Calculations on 15R-silicon carbide (-1.6% axial strain in the [11-20] direction) with non-SCC DFTB (tight binding) yield a strain energy of 3.922 meV atom⁻¹ and an axial stress under uniaxial loading (tensile positive) of -7.584 GPa.

With r²SCAN, we obtain for chalcopyrite CuInS2 in I-42d (+1.5% biaxial strain in the (001) plane) a strain energy of 2.114 meV atom⁻¹ and a mean in-plane stress (negative in compression) of 1.053 GPa.